{"formula": "Y8CuAg2", "sg": "C2/m", "xc": "r²SCAN", "stiffness coefficient c46 [GPa]": 2.9}
{"formula": "η-Mn3N2", "xc": "PBEsol+DMFT at 600 K, paramagnetic", "maximum DMFT instantaneous local moment √⟨m_z²⟩ [μ_B]": 4.29, "maximum single-axis long-lived local moment of the paramagnetic phase from DMFT [μ_B]": 4.20, "paramagnetic DMFT band gap [eV]": 0.0}